DFT results

crystal & symmetry & theory & result \\
\hline
tetragonal ScCo$_2$Si$_2$ & I4/mmm, #139 & GGA-PBEsol & volume of the conventional unit cell 132.4 Å³; number of atoms in the cell 10 \\
orthorhombic indium monosulfide & - & GGA-PBEsol & volume of the conventional unit cell (8 atoms) 184.7 Å³ \\
CrB-type calcium monosilicide & Cmcm, #63 & GGA-PBE & volume of the conventional unit cell (8 atoms) 189.4 Å³; volume per atom 23.68 Å³ \\
WMo2STe4Se & Cm & rVV10 & volume of the conventional unit cell 445.4 Å³; number of atoms in the cell 18 \\
AlB2-type scandium diboride & P6/mmm, #191 & rev-vdW-DF2 & volume of the conventional unit cell 29.85 Å³; number of formula units Z 1 \\
trigonal TaW$_3$CN$_3$ & P3m1, #156 & HSE & volume of the conventional unit cell 97.25 Å³; number of atoms in the cell 8 \\
Ca3MgAg5La3 & Imm2 & PET-OMAD-S (machine-learned potential) & volume of the conventional unit cell (24 atoms) 633.7 Å³ \\
hexagonal Ti$_5$Sn$_3$ & P6$_3$/mcm, #193 & r²SCAN & volume of the conventional unit cell 303.7 Å³; number of atoms in the cell 16 \\